WCs2S4(100) (Pnma), CsS-terminated, with CsS2 beneath
functional: r²SCAN+rVV10
Δz of surface S (positive away from the slab center): -0.02 Å
Δz of surface Cs (positive away from the slab center): -0.11 Å

MnAg4Te4 (I-42m)
functional: r²SCAN+rVV10
Mn spin moment magnitude (with SOC): 4.21 μ_B

Cu2Ba2AsP (P-6m2)
functional: r²SCAN
absolute value of eQV_zz/h at the arsenic nucleus: 44.2 MHz
highest NQR transition frequency for As: 22.1 MHz
phosphorus electric field gradient (V_zz): -3.61 ×10²¹ V/m²
quadrupole asymmetry parameter for phosphorus: 0.00

Mg3SrGe2 (Pn-3m)
functional: GGA-PBEsol
bulk modulus B_0: 41 GPa

Sc5Pt6Sn (Immm)
functional: r²SCAN
remark: metallic, and in good metals electrons carry most of the heat
B/G ratio: 4.22
v_l: 4.03 km s⁻¹
v_t: 1.71 km s⁻¹
Debye velocity: 1.93 km s⁻¹
Debye temperature T_D: 221 K
amorphous limit of the lattice thermal conductivity: 0.61 W m-1 K-1

Ga6Fe6Dy (Immm)
functional: r²SCAN
⟨q_Bader⟩(Dy): 1.50 e
⟨q_Bader⟩(Fe): -0.09 e
⟨q_Bader⟩(Ga): -0.16 e

Ti2Ru3Sb2 (R3m), (11-20) surface, 4.4 Å film
functional: HSEsol
computed VBM–CBM gap: 0.6 eV

BaLu2Te4 (Pnma)
functional: HSE
computed direct gap E_g^dir: 1.33 eV